Computed values

At the AM05 level, TlCu2Br3 in Cmcm shows a cell volume V (Z = 4) of 656.9 Å³.

According to optPBE-vdW, Sc4ZrTaCo6 in I4/mmm has a cell volume V (Z = 2) of 370.8 Å³ and a volume per atom of 15.45 Å³.

According to EAM (force field), PtPdNi2 in Cmmm has a cell volume V of 102.0 Å³, a number of atoms in the cell of 8 and a volume per atom of 12.75 Å³.

At the DFT (PBEsol) level, BaCa4Mg intermetallic in #123 shows a cell volume V (6 atoms) of 240.8 Å³.

At the CHGNet 0.3.0+D3(BJ) (machine-learned potential) level, 1T-hafnium diselenide in #164 shows a cell volume V (Z = 1) of 71.64 Å³ and a volume per atom of 23.88 Å³.

At the vdW-DF-cx level, TaPt3 intermetallic in #11 shows a cell volume V (16 atoms) of 247.2 Å³ and a volume per atom of 15.45 Å³.

At the r2SCAN meta-GGA level, Ag2Au7Al2 intermetallic in #44 shows a cell volume V (Z = 2) of 381.0 Å³.

At the r2SCAN meta-GGA level, YbGa intermetallic in #63 shows a cell volume V (Z = 4) of 192.2 Å³ and a volume per atom of 24.02 Å³.

According to r²SCAN+U, W4Si3O16 in #81 has a cell volume V (Z = 1) of 499.8 Å³.

At the PET-OMat-S (machine-learned potential) level, BeHg3S4 (beryllium mercury sulfide) in #38 shows a cell volume V (16 atoms) of 373.5 Å³.

According to r²SCAN+U+rVV10, manganese(III) fluoride in #13 has a cell volume V (Z = 4) of 172.3 Å³.

According to DFT (PBE), Mn4Hf4Ge7 (manganese hafnium germanide) in #139 has a cell volume V (60 atoms) of 939.6 Å³.

According to r2SCAN meta-GGA, BaPd2As2 in P4/mmm has a cell volume V of 111.3 Å³ and a number of atoms in the cell of 5.

According to Stillinger-Weber (force field), CdHg2Zn5Se8 (cadmium mercury zinc selenide) in #6 has a cell volume V (16 atoms) of 393.1 Å³ and a volume per atom of 24.57 Å³.

At the r2SCAN meta-GGA level, alpha-LiAlO2 in R-3m shows a cell volume V (hexagonal axes, Z = 3) of 96.24 Å³.

At the DFT (PBE) level, GaAl2InO6 (gallium aluminum indium oxide) in #8 shows a cell volume V of 218.9 Å³ and a number of formula units Z of 2.

According to r2SCAN meta-GGA, Li3ZrV2S6 (lithium zirconium vanadium sulfide) in #12 has a cell volume V (Z = 2) of 402.5 Å³.

According to DFT (PBEsol), B5N4P in #44 has a cell volume V (Z = 2) of 138.1 Å³.

According to DFT-LDA, MgNi2Ga in P63/mmc has a cell volume V (Z = 2) of 105.5 Å³ and a volume per atom of 13.19 Å³.

At the DFT (PBEsol) level, ZrAg3NaSeS3 in #160 shows a cell volume V (hexagonal axes, 27 atoms) of 669.8 Å³.

At the DFT (PBEsol) level, CoRuCu intermetallic in #156 shows a cell volume V of 35.77 Å³ and a number of formula units Z of 1.

At the DFT-LDA level, B2 PdMn (remark: not the ground state) shows a cell volume V of 27.80 Å³, a number of atoms in the cell of 2 and a volume per atom of 13.90 Å³.

According to HSE06 hybrid DFT, VW2 intermetallic in #139 has a cell volume V of 88.73 Å³ and a number of atoms in the cell of 6.

At the r²SCAN+U level, K2FeTiO4 (potassium iron titanium oxide) in #29 shows a cell volume V (64 atoms) of 1027 Å³ and a volume per atom of 16.04 Å³.

According to DFT (PBEsol), Hf5Si4 in P41212 has a cell volume V of 625.0 Å³ and a number of atoms in the cell of 36.

According to optB86b-vdW, wurtzite beryllium oxide in #186 has a cell volume V of 27.84 Å³, a number of formula units Z of 2 and a volume per atom of 6.960 Å³.

At the r²SCAN+rVV10 level, Gd2O2Br in #139 shows a cell volume V (Z = 2) of 188.3 Å³.

At the DFT-LDA level, SrTlSCl in #160 shows a cell volume V (hexagonal axes) of 339.7 Å³ and a number of atoms in the cell of 12.

At the r2SCAN meta-GGA level, m-Nb12O29 shows a cell volume V (82 atoms) of 1154 Å³.

According to r2SCAN meta-GGA, Ti3TaNi2 intermetallic in #123 has a cell volume V (6 atoms) of 88.74 Å³.

According to EAM (force field), Al3FeCo2Ni2 intermetallic in #107 has a cell volume V (Z = 2) of 203.0 Å³ and a volume per atom of 12.69 Å³.

At the r2SCAN meta-GGA level, FeCuZn in Pbcm shows a cell volume V of 147.1 Å³ and a number of atoms in the cell of 12.